Formula & Space group & Method & Result \\
\hline
PtSnHf2S8 & P2/m & PBE+D3(BJ) & unit cell volume (12 atoms) 251.8 Å³ \\
CaZnSbH & P3m1 & r²SCAN & unit cell volume (4 atoms) 78.44 Å³; volume per atom 19.61 Å³ \\
Cu2CsCl3 & Cmcm & r2SCAN+rVV10 & unit cell volume (Z = 4) 592.1 Å³; volume per atom 24.67 Å³ \\
SrLuO2F & P-3m1 & r²SCAN & volume of the unit cell 143.9 Å³; number of atoms in the cell 10 \\
InMg2N & P63/mmc & r²SCAN & unit cell volume (Z = 2) 135.8 Å³ \\
ReVLa2O6 & P21/c & r²SCAN & unit cell volume (20 atoms) 252.2 Å³; volume per atom 12.61 Å³ \\
Al3PdEr2 & P63/mmc & r²SCAN & unit-cell volume 228.0 Å³; number of formula units Z 2 \\
PdIn2ClBr3 & Amm2 & SevenNet-0 (machine-learned potential) & volume of the conventional unit cell 452.3 Å³; number of atoms in the cell 14 \\
CuSrAs & P63/mmc & PET-MAD-S 1.6 (machine-learned potential) & cell volume (6 atoms) 133.6 Å³ \\
AlLa3O6 & Cmc21 & r²SCAN & cell volume V (Z = 4) 622.0 Å³ \\
BiAu10Ba & Pmmm & r²SCAN & unit-cell volume (12 atoms) 257.8 Å³ \\
Zr3Mg & I4/mmm & EAM (force field) & volume of the unit cell (8 atoms) 180.0 Å³ \\
Hf5N2 & C2/c & r²SCAN & volume of the unit cell 459.8 Å³; number of formula units Z 4; volume per atom 16.42 Å³ \\
YAg2O4 & C2/c & r²SCAN & cell volume (Z = 4) 352.0 Å³ \\
Li2RbCsTe2 & P4mm & r²SCAN & volume of the conventional unit cell 205.7 Å³; number of atoms in the cell 6; volume per atom 34.28 Å³ \\
Pt3K2Se4 & Fmmm & r2SCAN+rVV10 & cell volume (36 atoms) 912.2 Å³ \\